Calculated properties

We ran PBEsol on Sn4SSeTe2 (C2/m) and found that its cell volume is 445.6 Å³ and its number of atoms in the cell is 16.

When Cu2BH3S4 (P1) is calculated with HSEsol, the cell volume is 130.6 Å³, the number of atoms in the cell is 10 and the volume per atom is 13.06 Å³.

We ran r²SCAN on SrLaGa2 (P21/m) and found that its cell volume is 237.1 Å³ and its number of atoms in the cell is 8.

When Ca2HfMoO6 (Fm-3m) is calculated with SevenNet-0 (machine-learned potential), the cell volume (Z = 4) is 539.0 Å³ and the volume per atom is 13.47 Å³.